{"compound": "CuNbO3", "space_group": "Cc, no. 9", "method": "MACE-MPA-0+D3(BJ) (machine-learned potential)", "unit cell volume (20 atoms) [Å³]": 227.2}
{"compound": "RaNi3V2O8(OH)2", "space_group": "R-3m, no. 166", "method": "r2SCAN+U", "cell volume (hexagonal axes, 54 atoms) [Å³]": 635.0, "volume per atom [Å³]": 11.76}
{"compound": "MgGaAlSe2STe", "space_group": "P1", "method": "SCAN+rVV10", "conventional cell volume [Å³]": 181.6, "number of formula units Z": 1, "volume per atom [Å³]": 25.95}
{"compound": "RhAgCu6", "space_group": "Pmm2, no. 25", "method": "HSE06 hybrid DFT", "unit cell volume (8 atoms) [Å³]": 104.1, "volume per atom [Å³]": 13.01}
{"compound": "Na2HF", "space_group": "P4/mmm", "method": "DFT (PBEsol)", "unit cell volume [Å³]": 51.73, "number of formula units Z": 1, "volume per atom [Å³]": 12.93}
{"compound": "zinc-blende GaSb", "method": "DFT (PBEsol)", "unit-cell volume [Å³]": 228.6, "number of atoms in the cell": 8}
{"compound": "ZrPtCoAl", "space_group": "F-43m, no. 216", "method": "rev-vdW-DF2", "remark": "not the ground state", "conventional cell volume [Å³]": 247.8, "number of atoms in the cell": 16}
{"compound": "BaSrAl4O8", "space_group": "P-31m, no. 162", "method": "r2SCAN+D3(BJ)-ATM", "volume of the unit cell [Å³]": 188.5, "number of formula units Z": 1, "volume per atom [Å³]": 13.47}
{"compound": "TiSi2O6", "space_group": "C222, no. 21", "method": "DFT (PBE)", "unit cell volume (18 atoms) [Å³]": 287.9}
{"compound": "U2AlC2", "space_group": "I4/mmm, no. 139", "method": "r2SCAN+rVV10", "unit-cell volume [Å³]": 159.7, "number of atoms in the cell": 10, "volume per atom [Å³]": 15.97}
{"compound": "ordered Hf0.4Zr0.6N", "space_group": "R-3m, no. 166", "method": "DFT (PBE)", "volume of the conventional unit cell (hexagonal axes) [Å³]": 359.5, "number of atoms in the cell": 30, "volume per atom [Å³]": 11.98}
{"compound": "TiGeTe4", "space_group": "Cmc2_1, no. 36", "method": "r2SCAN+rVV10", "conventional cell volume [Å³]": 681.6, "number of atoms in the cell": 24}
{"compound": "Sr2IrVO6", "space_group": "I4/m", "method": "r2SCAN meta-GGA", "cell volume (Z = 2) [Å³]": 236.2}
{"compound": "BaPbTi2O6", "space_group": "P4/mmm, no. 123", "method": "WC", "volume of the unit cell [Å³]": 123.4, "number of formula units Z": 1}
{"compound": "CaBi2Ta2O9", "space_group": "C2/m", "method": "r2SCAN meta-GGA", "cell volume V (28 atoms) [Å³]": 383.9}
{"compound": "InGaSSe", "space_group": "R3m, no. 160", "method": "PET-OMAD-S+D3(BJ) (machine-learned potential)", "unit cell volume (hexagonal axes) [Å³]": 284.0, "number of formula units Z": 3, "volume per atom [Å³]": 23.67}
{"compound": "cubic CaZrF6", "method": "DFT (PBEsol)", "volume of the conventional unit cell (Z = 4) [Å³]": 616.4}
{"compound": "Cu4Zn2InO8", "space_group": "I4/mmm, no. 139", "method": "r2SCAN meta-GGA", "unit cell volume (30 atoms) [Å³]": 392.4, "volume per atom [Å³]": 13.08}
{"compound": "LaFe2H7", "space_group": "Pmma, no. 51", "method": "r2SCAN meta-GGA", "unit cell volume [Å³]": 160.4, "number of formula units Z": 2}
{"compound": "UO2", "space_group": "Fm-3m, no. 225", "method": "PET-OMat (a learned potential that was trained on PBE), at its own relaxed structure and not DFT's", "unit cell volume [Å³]": 159.2, "number of formula units Z": 4, "volume per atom [Å³]": 13.27}
{"compound": "Pd6C", "space_group": "C2/m, no. 12", "method": "r2SCAN meta-GGA", "cell volume [Å³]": 195.7, "number of atoms in the cell": 14, "volume per atom [Å³]": 13.98}
{"compound": "MgCdB4", "space_group": "Cm, no. 8", "method": "PET-MAD-S 1.6 (machine-learned potential)", "conventional cell volume [Å³]": 491.2, "number of formula units Z": 8}
{"compound": "LiCS2", "space_group": "P2_1/c, no. 14", "method": "SevenNet-0 (machine-learned potential)", "unit cell volume (16 atoms) [Å³]": 278.4}
{"compound": "A15 Ti3Ir", "space_group": "Pm-3n", "method": "PET-OMAD-S (machine-learned potential)", "volume of the unit cell [Å³]": 121.7, "number of atoms in the cell": 8}